{"formula": "VPN3", "sg": "Amm2", "xc": "r2SCAN", "mean V spin magnetic moment including the spin polarization it induces [μ_B]": 0.90}
{"formula": "FeIrAl2", "sg": "Fm-3m", "xc": "r2SCAN", "mean Fe spin magnetic moment including the spin polarization it induces [μ_B]": 1.01}
{"formula": "Hf2Mn3Al", "sg": "P63/mmc", "xc": "r2SCAN", "mean Mn spin magnetic moment including the spin polarization it induces [μ_B]": 1.93}
{"formula": "KFePt3O8", "sg": "Cm", "xc": "r2SCAN", "mean Fe spin magnetic moment including the spin polarization it induces [μ_B]": 4.88}
{"formula": "Tl2MnCrS4", "sg": "Fddd", "xc": "r2SCAN", "mean Mn spin magnetic moment including the spin polarization it induces [μ_B]": 4.53, "mean Cr spin magnetic moment including the spin polarization it induces [μ_B]": 1.55}
{"formula": "Na2MnSn2S6", "sg": "C2/m", "xc": "r2SCAN", "mean Mn spin magnetic moment including the spin polarization it induces [μ_B]": 5}
{"formula": "MnGe3Br8", "sg": "R-3m", "xc": "r2SCAN+U+rVV10", "mean Mn spin magnetic moment including the spin polarization it induces [μ_B]": 5}
{"formula": "Li4RhGeO6", "sg": "C2", "xc": "r2SCAN", "mean Rh spin magnetic moment including the spin polarization it induces [μ_B]": 1}